With r²SCAN+rVV10, harmonic, at constant volume, we obtain for (SF3)(BF4) [R3m, rhombohedral] a lattice specific heat at 298 K in the harmonic approximation (r2SCAN) of 155.7 J/(mol K).